With MACE-MPA-0 (machine-learned potential), we obtain for Sn3GeTe4 [P2/c] a unit cell volume of 500.2 Å³ and a number of formula units Z of 2. With PBEsol, we obtain for monoclinic TaWC2 [C2/m, #12] a volume of the unit cell (Z = 6) of 254.1 Å³.